## YAu<sub>2</sub>Si<sub>2</sub> in #139
PBEsol with spin–orbit coupling results
root mean square Fermi speed: 0.77 ×10⁶ m/s
coupling weighted logarithmic mean phonon energy: 13 meV
coupling weighted root mean square phonon energy: 20 meV
lambda times mean square phonon energy: 150 meV²
phonon energy below which half of lambda lies: 12 meV
highest phonon energy: 60 meV